First-principles data

Task: estimate the HSE result for scandium oxyfluoride (space group P41212, #92).
Answer: calculated least direct gap 6.14 eV and calculated band gap with spin-orbit coupling 6.14 eV

Task: estimate the HSE result for AlSiSe3 (space group P-31m, #162).
Answer: calculated least direct gap 2.98 eV

Task: estimate the r2SCAN+rVV10 result for trigonal Se(10-10) with a tetragonal BaTiO3(110) overlayer.
Answer: work of separation 0.33 J/m², shortest distance across 2.60 Å and interface dipole 0.10 eV

Q: What does r²SCAN give for the (221) surface of Al4Zr3O12 (space group P4/nbm, #125)?
A: The surface energy is 1.4 J/m2.

Task: estimate the PET-OMat-S (machine-learned potential) result for AuCu4Ag (space group F-43m, #216) (using the AuCu4In cell parameters).
Answer: lowest optical phonon at the zone centre (negative if imaginary) 49.36 cm⁻¹

Task: estimate the r2SCAN+D4 result for jamesonite (Pb4FeSb6S14).
Answer: bulk modulus 34 GPa

Q: What does r²SCAN give for the Mg_Hf-In_Hf associate in monoclinic hafnium oxide (remark: the host may rearrange around In_Hf–Mg_Hf(0))?
A: The transition level above valence band (0/-1) is 0.36 eV.

Task: estimate the r2SCAN+rVV10 with HSE06 band edges result for the point defect O_N in C12H16CaK2N12O16 (space group C2/m, #12) (Wyckoff site 4g, x = 0, y = 0.15, z = 0).
Answer: transition level above valence band (+1/-1) 4.09 eV, transition level below conduction band (+1/-1) 2.11 eV and transition level above valence band (-1/-2) 5.97 eV

Task: estimate the r²SCAN result for NbNiPd2 (space group Pmmn, #59).
Answer: permittivity at 633 nm (ε1) 8.2 and permittivity at 633 nm (ε2) 37

Q: What does r²SCAN give for MgPd3Al2 (space group P4/mmm)?
A: The mean Bader charge (Mg) is 1.58 e, the mean Bader charge (Pd) is -1.77 e and the mean Bader charge (Al) is 1.86 e.

Q: What does r2SCAN+SOC give for NdCuOTe (space group P4/nmm)?
A: The undoped conductivity over relaxation time (a, 900 K) is 0.0015 ×10¹⁸ per Ω m s and the undoped conductivity over relaxation time (c, 900 K) is 0.0010 ×10¹⁸ per Ω m s.

Task: estimate the r2SCAN+rVV10 result for Ca3Se2S (space group P-3m1, #164) (at T = 600 K).
Answer: lattice thermal conductivity within one 100 nm grain (a) 3.7 W/(m K), lattice thermal conductivity within one 100 nm grain (b) 3.7 W/(m K) and lattice thermal conductivity within one 100 nm grain (c) 2.9 W/(m K)

Task: estimate the r²SCAN result for PrFe2Ge2 (space group I4/mmm, #139).
Answer: bulk modulus 104 GPa

Q: What does r2SCAN+U give for Ni(VO)2(PO4)2 (space group P21/c, #14)?
A: The rms displacement at 298 K (P, a) is 0.057 Å, the rms displacement at 298 K (P, b) is 0.059 Å, the rms displacement at 298 K (P, c) is 0.067 Å, the rms displacement at 298 K (O, a) is 0.087 Å, the rms displacement at 298 K (O, b) is 0.081 Å and the rms displacement at 298 K (O, c) is 0.089 Å.

Task: estimate the r²SCAN result for calcium fluoride (space group P42/mnm, #136).
Answer: nearest neighbours (Ca–F) 2.25 Å

Task: estimate the r²SCAN result for SrDy2O4 (space group Pnma).
Answer: electronic permittivity 3.90, lowest optical vibration at Γ 58 cm⁻¹ and highest vibration at Γ, with the longitudinal shift 625 cm⁻¹

Q: What does DD-RSH-CAM give for the point defect P_Se in Ga5P3Se3 (space group Pmm2, #25) (site multiplicity 2, Wyckoff letter h, frac. coords 0.5 0.34 0.73) (remark: further charges may be stable)?
A: The transition level above valence band (0/-1) is 0.39 eV and the transition level below conduction band (0/-1) is 1.42 eV.

Task: estimate the r²SCAN result for NaYAs2O7 (space group C2, #5).
Answer: electrons per atom (filled shells, Y 4d) 1.1, band centre from the valence band top (filled shells, Y 4d) -2.57 eV, electrons per atom (filled shells, As 4s) 0.5, band centre from the valence band top (filled shells, As 4s) -8.06 eV, electrons per atom (filled shells, As 4p) 1.2 and band centre from the valence band top (filled shells, As 4p) -4.26 eV

Task: estimate the r²SCAN result for La3Zn2Ge2 (space group Immm).
Answer: electrons per atom (filled shells, Ge 4s) 1.4, band centre from the Fermi level (filled shells, Ge 4s) -8.29 eV, electrons per atom (filled shells, Ge 4p) 3.3 and band centre from the Fermi level (filled shells, Ge 4p) -1.96 eV

Q: What does r2SCAN+U+rVV10 give for MnGaBrCl4 (space group C2/m)?
A: The energy above hull is 54 meV/atom and the density is 2.90 g/cm³.

Task: estimate the r²SCAN result for Ti6Ta2Mo (space group P-3, #147).
Answer: absorption of a small sphere in water (400 to 700 nm) 12 μm²/μm³ and absorption of a small sphere in water (700 to 1350 nm) 3.2 μm²/μm³

Q: What does r2SCAN+rVV10 with HSE06 band edges give for the point defect Ag_i in silver tetrachloroaurate (space group C2/c, #15) (chemical potentials set by the host's decomposition products) (remark: further charges may be stable)?
A: The formation energy with Fermi level in mid gap is 0.33 eV.

Task: estimate the r2SCAN+rVV10 with HSE06 band edges result for cubic SrF2(110) with a trigonal SiO2(01-11) overlayer.
Answer: valence offset (film less substrate) 1.31 eV and conduction offset (film less substrate) 0.10 eV

Q: What does M05-2X give for RbZn2I5 (space group C2)?
A: The calculated smallest direct gap is 6.661 eV.

Task: estimate the r²SCAN result for Mg2TeS (space group I-42d, #122).
Answer: mean static permittivity 7.1, mean polar phonon 44 meV and mean phonon 25 meV

Q: What does r²SCAN give for Mg2BiSe (space group R-3m, #166)?
A: The states at the Fermi level is 0.24 per eV per atom.

Q: What does r²SCAN give for the (100) surface of spinel zinc cobaltite (nonmagnetic calculation)?
A: The surface energy is 2.0 J/m2.

Task: estimate the r²SCAN result for Y3Ir2Ga9 (space group Immm).
Answer: states at Fermi level with spin-orbit coupling 0.25 per eV per atom

Task: estimate the r²SCAN result for Sr2Rh4Ge3Sb (space group P-4m2).
Answer: bulk modulus 113 GPa

Task: estimate the r2SCAN with HSE06 band edges result for the point defect Zn_Li in lithium hexahydridoplatinate(IV) (space group Fm-3m, #225) (chemical potentials set by the host's decomposition products).
Answer: formation energy with Fermi level at valence band top (charge +1) -0.93 eV, formation energy with Fermi level at valence band top (charge 0) 2.93 eV and formation energy with Fermi level at valence band top (charge -1) 7.05 eV

Q: What does r²SCAN give for Ca3Ag2F8 (space group P2/m, #10)?
A: The energy above hull is 106 meV/atom, the cohesive energy is 4.65 eV/atom and the density is 3.44 g/cm³.

In experiments on MnCoSb (Fm-3m superstructure of C1b), the saturation moment per atom is 1.27 μB (stoichiometric bulk sample).
Task: estimate the r2SCAN+SOC result for MnCoSb (space group P4/nmm, #129).
Answer: spin magnetisation 1.18 T